Calculated properties

We ran B1WC on MgAgAlSe$_{3}$ (Cm, #8) (Cm chemical order, 57% hetero-pairs) (remark: doubtful: it includes the strain energy of another functional's geometry) and found that its energy relative to the Cm order with 71% unlike pairs is 60.58 meV/atom.